Calculated properties

At the r²SCAN+rVV10 level, cubic NaBr (100) on monoclinic Y2Si2O7 (110) shows a W_sep of 0.504 J/m², a shortest distance across the interface of 2.32 Å and an interfacial dipole energy of -0.306 eV.
At the r²SCAN with HSE06 band edges level, Sb incorporated on the Sn sublattice in SrSn(PO4)2 (C2/c) (growth conditions most conducive to defect formation) shows a formation energy (charge +1, Fermi level at VBM) of -2.73 eV and a formation energy (charge -1, Fermi level at VBM) of 4.35 eV.
At the DFT-r2SCAN level, fcc scandium shows a wavelength of the dip in R(λ) of 410 nm and a reflectance at the dip minimum of 38 %.
According to DFT-r2SCAN, NaNpPd2P2 (P-3m1) has a shortest Pd–P distance of 2.37 Å, a shortest Np–P distance of 2.97 Å and a shortest Na–Pd distance of 3.06 Å.
At the DFT-r2SCAN level, WCr4Ir (F-43m) shows a C11 of 364 GPa, a C12 of 236 GPa and a C44 of 154 GPa.
At the DFT-r2SCAN level, ScPtAl (Pnma) shows a bulk elastic modulus of 136 GPa.
At the DFT-r2SCAN level, non-crystalline W-Ni (27 at.% Ni, balance W) (remark: a learned potential made the glass; some cells are partly ordered; this method failed its lab check) shows a total thermal conductivity at 600 K of 11.5 W/m-K.
According to r²SCAN+rVV10, CsTi2ZnBi5 (Cmmm) has a shear modulus of elasticity of 15 GPa and an E-modulus of 38 GPa.